{"formula": "hexagonal Pb₃FeZr₅", "sg": "P6₃/mcm", "xc": "DFT-r2SCAN", "Drude plasma energy ħΩ_p [eV]": 2.75, "rms electron group velocity at EF [×10⁵ m/s]": 3.18, "product of resistivity and mean free path [×10⁻¹⁶ Ω m²]": 22.6, "minimum unscreened plasma frequency [eV]": 1.80, "max. plasma freq. [eV]": 4.03, "ρ × λ (best axis) [×10⁻¹⁶ Ω m²]": 11.4}
{"formula": "rhombohedral La₃Ba₅Te₈", "sg": "R3̄m", "xc": "r2SCAN+rVV10", "Drude plasma energy ħΩ_p [eV]": 3.13, "rms electron group velocity at EF [×10⁵ m/s]": 5.96, "product of resistivity and mean free path [×10⁻¹⁶ Ω m²]": 30.9, "minimum unscreened plasma frequency [eV]": 3.09, "max. plasma freq. [eV]": 3.15, "ρ × λ (best axis) [×10⁻¹⁶ Ω m²]": 30.8}
{"formula": "Hf2ZnN", "sg": "R-3m", "xc": "DFT-r2SCAN", "Drude plasma energy ħΩ_p [eV]": 4.27, "rms electron group velocity at EF [×10⁵ m/s]": 5.76, "product of resistivity and mean free path [×10⁻¹⁶ Ω m²]": 16.0, "minimum unscreened plasma frequency [eV]": 3.63, "max. plasma freq. [eV]": 4.55, "ρ × λ (best axis) [×10⁻¹⁶ Ω m²]": 14.0}
{"formula": "tetragonal Pt₃PdCo₂", "sg": "P4/mmm", "xc": "DFT-r2SCAN", "Drude plasma energy ħΩ_p [eV]": 6.65, "rms electron group velocity at EF [×10⁵ m/s]": 5.56, "product of resistivity and mean free path [×10⁻¹⁶ Ω m²]": 7.20, "minimum unscreened plasma frequency [eV]": 5.13, "max. plasma freq. [eV]": 7.29, "ρ × λ (best axis) [×10⁻¹⁶ Ω m²]": 5.82}
{"formula": "orthorhombic Ga₂Pd₅Ge", "sg": "Pbam", "xc": "DFT-r2SCAN", "Drude plasma energy ħΩ_p [eV]": 4.29, "rms electron group velocity at EF [×10⁵ m/s]": 5.27, "product of resistivity and mean free path [×10⁻¹⁶ Ω m²]": 15.0, "minimum unscreened plasma frequency [eV]": 3.69, "max. plasma freq. [eV]": 4.85, "ρ × λ (best axis) [×10⁻¹⁶ Ω m²]": 12.0}
{"formula": "Y2AuGa3", "sg": "P3m1", "xc": "DFT-r2SCAN", "Drude plasma energy ħΩ_p [eV]": 2.34, "rms electron group velocity at EF [×10⁵ m/s]": 4.75, "product of resistivity and mean free path [×10⁻¹⁶ Ω m²]": 45.7, "minimum unscreened plasma frequency [eV]": 1.44, "max. plasma freq. [eV]": 2.67, "ρ × λ (best axis) [×10⁻¹⁶ Ω m²]": 35.9}
{"formula": "hexagonal SnPt₃La₂", "sg": "P6₃/mmc", "xc": "DFT-r2SCAN", "Drude plasma energy ħΩ_p [eV]": 2.80, "rms electron group velocity at EF [×10⁵ m/s]": 3.04, "product of resistivity and mean free path [×10⁻¹⁶ Ω m²]": 24.1, "minimum unscreened plasma frequency [eV]": 1.72, "max. plasma freq. [eV]": 3.21, "ρ × λ (best axis) [×10⁻¹⁶ Ω m²]": 19.5}
{"formula": "tetragonal Sn₃Ir₄Sr₂Ge", "sg": "P4̄m2", "xc": "DFT-r2SCAN", "Drude plasma energy ħΩ_p [eV]": 3.65, "rms electron group velocity at EF [×10⁵ m/s]": 5.00, "product of resistivity and mean free path [×10⁻¹⁶ Ω m²]": 19.4, "minimum unscreened plasma frequency [eV]": 1.87, "max. plasma freq. [eV]": 4.28, "ρ × λ (best axis) [×10⁻¹⁶ Ω m²]": 14.3}
{"formula": "MgCu2Zn3", "sg": "P63/mmc", "xc": "DFT-r2SCAN", "Drude plasma energy ħΩ_p [eV]": 7.78, "rms electron group velocity at EF [×10⁵ m/s]": 12.1, "product of resistivity and mean free path [×10⁻¹⁶ Ω m²]": 10.3, "minimum unscreened plasma frequency [eV]": 6.77, "max. plasma freq. [eV]": 8.23, "ρ × λ (best axis) [×10⁻¹⁶ Ω m²]": 9.45}
{"formula": "trigonal Al₂Rh₃Mn", "sg": "P3̄m1", "xc": "DFT-r2SCAN", "Drude plasma energy ħΩ_p [eV]": 4.53, "rms electron group velocity at EF [×10⁵ m/s]": 7.19, "product of resistivity and mean free path [×10⁻¹⁶ Ω m²]": 17.6, "minimum unscreened plasma frequency [eV]": 4.16, "max. plasma freq. [eV]": 4.71, "ρ × λ (best axis) [×10⁻¹⁶ Ω m²]": 16.8}
{"formula": "Ba2In2Bi2Sb", "sg": "C2/m", "xc": "r2SCAN+rVV10", "Drude plasma energy ħΩ_p [eV]": 4.16, "rms electron group velocity at EF [×10⁵ m/s]": 8.87, "product of resistivity and mean free path [×10⁻¹⁶ Ω m²]": 27.0, "minimum unscreened plasma frequency [eV]": 1.07, "max. plasma freq. [eV]": 5.11, "ρ × λ (best axis) [×10⁻¹⁶ Ω m²]": 18.0}
{"formula": "orthorhombic PtCaGe₂", "sg": "Cmcm", "xc": "DFT-r2SCAN", "Drude plasma energy ħΩ_p [eV]": 4.87, "rms electron group velocity at EF [×10⁵ m/s]": 7.01, "product of resistivity and mean free path [×10⁻¹⁶ Ω m²]": 15.3, "minimum unscreened plasma frequency [eV]": 3.12, "max. plasma freq. [eV]": 5.82, "ρ × λ (best axis) [×10⁻¹⁶ Ω m²]": 10.5}
{"formula": "monoclinic Ta₆CrC₃S₆", "sg": "C2/m", "xc": "DFT-r2SCAN", "Drude plasma energy ħΩ_p [eV]": 2.94, "rms electron group velocity at EF [×10⁵ m/s]": 4.49, "product of resistivity and mean free path [×10⁻¹⁶ Ω m²]": 27.4, "minimum unscreened plasma frequency [eV]": 1.43, "max. plasma freq. [eV]": 3.49, "ρ × λ (best axis) [×10⁻¹⁶ Ω m²]": 19.9}
{"formula": "tetragonal Bi₄Ag₃CaBa₂", "sg": "P4̄m2", "xc": "r2SCAN+rVV10", "Drude plasma energy ħΩ_p [eV]": 3.77, "rms electron group velocity at EF [×10⁵ m/s]": 11.0, "product of resistivity and mean free path [×10⁻¹⁶ Ω m²]": 42.9, "minimum unscreened plasma frequency [eV]": 0.47, "max. plasma freq. [eV]": 4.60, "ρ × λ (best axis) [×10⁻¹⁶ Ω m²]": 28.9}
{"formula": "LaPd3P2", "sg": "C2/m", "xc": "DFT-r2SCAN", "Drude plasma energy ħΩ_p [eV]": 2.31, "rms electron group velocity at EF [×10⁵ m/s]": 2.92, "product of resistivity and mean free path [×10⁻¹⁶ Ω m²]": 28.7, "minimum unscreened plasma frequency [eV]": 1.83, "max. plasma freq. [eV]": 2.66, "ρ × λ (best axis) [×10⁻¹⁶ Ω m²]": 22.8}
{"formula": "orthorhombic ZrY", "sg": "Cmcm", "xc": "DFT-r2SCAN", "Drude plasma energy ħΩ_p [eV]": 3.51, "rms electron group velocity at EF [×10⁵ m/s]": 3.61, "product of resistivity and mean free path [×10⁻¹⁶ Ω m²]": 15.3, "minimum unscreened plasma frequency [eV]": 3.19, "max. plasma freq. [eV]": 3.67, "ρ × λ (best axis) [×10⁻¹⁶ Ω m²]": 12.2}
{"formula": "orthorhombic Ni₅Sc₆", "sg": "Immm", "xc": "DFT-r2SCAN", "Drude plasma energy ħΩ_p [eV]": 3.40, "rms electron group velocity at EF [×10⁵ m/s]": 3.31, "product of resistivity and mean free path [×10⁻¹⁶ Ω m²]": 15.5, "minimum unscreened plasma frequency [eV]": 2.39, "max. plasma freq. [eV]": 4.24, "ρ × λ (best axis) [×10⁻¹⁶ Ω m²]": 10.7}
{"formula": "orthorhombic In₂BiSe₄", "sg": "Imma", "xc": "r2SCAN+rVV10", "Drude plasma energy ħΩ_p [eV]": 3.09, "rms electron group velocity at EF [×10⁵ m/s]": 6.61, "product of resistivity and mean free path [×10⁻¹⁶ Ω m²]": 34.2, "minimum unscreened plasma frequency [eV]": 2.71, "max. plasma freq. [eV]": 3.44, "ρ × λ (best axis) [×10⁻¹⁶ Ω m²]": 28.3}
{"formula": "CaPdAl", "sg": "Pnma", "xc": "DFT-r2SCAN", "Drude plasma energy ħΩ_p [eV]": 4.18, "rms electron group velocity at EF [×10⁵ m/s]": 5.69, "product of resistivity and mean free path [×10⁻¹⁶ Ω m²]": 16.9, "minimum unscreened plasma frequency [eV]": 2.65, "max. plasma freq. [eV]": 5.36, "ρ × λ (best axis) [×10⁻¹⁶ Ω m²]": 10.2}
{"formula": "rhombohedral Mg₈LaSb₆", "sg": "R3̄", "xc": "r2SCAN+rVV10", "Drude plasma energy ħΩ_p [eV]": 2.39, "rms electron group velocity at EF [×10⁵ m/s]": 5.86, "product of resistivity and mean free path [×10⁻¹⁶ Ω m²]": 52.0, "minimum unscreened plasma frequency [eV]": 0.67, "max. plasma freq. [eV]": 2.89, "ρ × λ (best axis) [×10⁻¹⁶ Ω m²]": 35.7}
{"formula": "tetragonal Ni₃MnCa₂Ge₄", "sg": "P4̄m2", "xc": "DFT-r2SCAN", "Drude plasma energy ħΩ_p [eV]": 3.10, "rms electron group velocity at EF [×10⁵ m/s]": 3.57, "product of resistivity and mean free path [×10⁻¹⁶ Ω m²]": 19.3, "minimum unscreened plasma frequency [eV]": 2.18, "max. plasma freq. [eV]": 3.47, "ρ × λ (best axis) [×10⁻¹⁶ Ω m²]": 15.6}
{"formula": "tetragonal Ga₃Pt₁₂Co", "sg": "P4/mmm", "xc": "DFT-r2SCAN", "Drude plasma energy ħΩ_p [eV]": 4.26, "rms electron group velocity at EF [×10⁵ m/s]": 3.79, "product of resistivity and mean free path [×10⁻¹⁶ Ω m²]": 11.0, "minimum unscreened plasma frequency [eV]": 3.57, "max. plasma freq. [eV]": 4.56, "ρ × λ (best axis) [×10⁻¹⁶ Ω m²]": 9.65}
{"formula": "rhombohedral Nb₂CSb₂", "sg": "R3̄m", "xc": "r2SCAN+rVV10", "Drude plasma energy ħΩ_p [eV]": 4.83, "rms electron group velocity at EF [×10⁵ m/s]": 6.42, "product of resistivity and mean free path [×10⁻¹⁶ Ω m²]": 14.9, "minimum unscreened plasma frequency [eV]": 1.24, "max. plasma freq. [eV]": 5.85, "ρ × λ (best axis) [×10⁻¹⁶ Ω m²]": 10.3}
{"formula": "ZrRuZn2", "sg": "Pmmn", "xc": "DFT-r2SCAN", "Drude plasma energy ħΩ_p [eV]": 4.01, "rms electron group velocity at EF [×10⁵ m/s]": 4.17, "product of resistivity and mean free path [×10⁻¹⁶ Ω m²]": 13.9, "minimum unscreened plasma frequency [eV]": 3.51, "max. plasma freq. [eV]": 4.64, "ρ × λ (best axis) [×10⁻¹⁶ Ω m²]": 10.7}
{"formula": "tetragonal IrRh₃Ca₂Si₄", "sg": "P4̄m2", "xc": "DFT-r2SCAN", "Drude plasma energy ħΩ_p [eV]": 4.27, "rms electron group velocity at EF [×10⁵ m/s]": 5.22, "product of resistivity and mean free path [×10⁻¹⁶ Ω m²]": 15.1, "minimum unscreened plasma frequency [eV]": 2.42, "max. plasma freq. [eV]": 4.94, "ρ × λ (best axis) [×10⁻¹⁶ Ω m²]": 11.4}
{"formula": "CaTi4S8", "sg": "C2/m", "xc": "DFT-r2SCAN", "Drude plasma energy ħΩ_p [eV]": 2.55, "rms electron group velocity at EF [×10⁵ m/s]": 3.40, "product of resistivity and mean free path [×10⁻¹⁶ Ω m²]": 26.6, "minimum unscreened plasma frequency [eV]": 0.28, "max. plasma freq. [eV]": 3.16, "ρ × λ (best axis) [×10⁻¹⁶ Ω m²]": 17.4}
{"formula": "Hf3Nb2Ge3", "sg": "P63/mcm", "xc": "DFT-r2SCAN", "Drude plasma energy ħΩ_p [eV]": 2.68, "rms electron group velocity at EF [×10⁵ m/s]": 3.05, "product of resistivity and mean free path [×10⁻¹⁶ Ω m²]": 23.1, "minimum unscreened plasma frequency [eV]": 2.22, "max. plasma freq. [eV]": 3.41, "ρ × λ (best axis) [×10⁻¹⁶ Ω m²]": 17.1}
{"formula": "Mg2Zr3PdPt2Al", "sg": "Amm2", "xc": "DFT-r2SCAN", "Drude plasma energy ħΩ_p [eV]": 3.43, "rms electron group velocity at EF [×10⁵ m/s]": 3.94, "product of resistivity and mean free path [×10⁻¹⁶ Ω m²]": 17.3, "minimum unscreened plasma frequency [eV]": 2.39, "max. plasma freq. [eV]": 4.87, "ρ × λ (best axis) [×10⁻¹⁶ Ω m²]": 9.28}
{"formula": "Pd (palladium)", "xc": "DFT-r2SCAN", "Drude plasma energy ħΩ_p [eV]": 7.51, "rms electron group velocity at EF [×10⁵ m/s]": 4.83, "product of resistivity and mean free path [×10⁻¹⁶ Ω m²]": 5.36, "current spin polarisation P [%]": -20, "experiment": "plasma energy 6.5 eV (crystalline, Drude fit)"}
{"formula": "Rh2PtB2", "sg": "Cc", "xc": "DFT-r2SCAN", "Drude plasma energy ħΩ_p [eV]": 3.05, "rms electron group velocity at EF [×10⁵ m/s]": 3.69, "product of resistivity and mean free path [×10⁻¹⁶ Ω m²]": 21.2, "minimum unscreened plasma frequency [eV]": 2.96, "max. plasma freq. [eV]": 3.20, "ρ × λ (best axis) [×10⁻¹⁶ Ω m²]": 19.4}
{"formula": "tetragonal Sn₃In₄Ba", "sg": "P4/mmm", "xc": "DFT-r2SCAN", "Drude plasma energy ħΩ_p [eV]": 5.16, "rms electron group velocity at EF [×10⁵ m/s]": 9.83, "product of resistivity and mean free path [×10⁻¹⁶ Ω m²]": 19.4, "minimum unscreened plasma frequency [eV]": 1.91, "max. plasma freq. [eV]": 6.17, "ρ × λ (best axis) [×10⁻¹⁶ Ω m²]": 13.8}
{"formula": "BaPdZnSb2", "sg": "P4/nmm", "xc": "r2SCAN+rVV10", "Drude plasma energy ħΩ_p [eV]": 2.90, "rms electron group velocity at EF [×10⁵ m/s]": 5.37, "product of resistivity and mean free path [×10⁻¹⁶ Ω m²]": 35.3, "minimum unscreened plasma frequency [eV]": 1.98, "max. plasma freq. [eV]": 3.26, "ρ × λ (best axis) [×10⁻¹⁶ Ω m²]": 29.8}